At the PET-MAD-S 1.6 (machine-learned potential) level, TiZnBi [I4/mmm] shows a volume of the conventional unit cell (12 atoms) of 246.2 Å³.
At the r²SCAN+rVV10 level, CsK2TaTe4 [I-42m] shows a volume of the conventional unit cell (Z = 2) of 653.3 Å³.
According to r2SCAN meta-GGA, UAsSe [P4/nmm, tetragonal] has a volume of the conventional unit cell (6 atoms) of 138.4 Å³.
According to r²SCAN+rVV10, TlCuRhBr6 [C2] has a volume of the conventional unit cell of 525.1 Å³, a number of atoms in the cell of 18 and a volume per atom of 29.17 Å³.
According to BEEF-vdW, the indium niobium oxide InNbO4 [F-43m, cubic] has a volume of the conventional unit cell of 726.1 Å³ and a number of formula units Z of 4.
According to r2SCAN meta-GGA, the iron carbide Fe3C [R-3c, rhombohedral] has a volume of the conventional unit cell (hexagonal axes) of 244.1 Å³, a number of atoms in the cell of 24 and a volume per atom of 10.17 Å³.
At the DFT (PBE) level, ordered YAl0.5Ga0.5N2 [Pm, monoclinic] shows a volume of the conventional unit cell of 237.0 Å³ and a number of atoms in the cell of 16.
According to r2SCAN meta-GGA, the strontium rhodium silicide Sr3Rh7Si2 [R-3m, rhombohedral] has a volume of the conventional unit cell (hexagonal axes, 36 atoms) of 647.6 Å³ and a volume per atom of 17.99 Å³.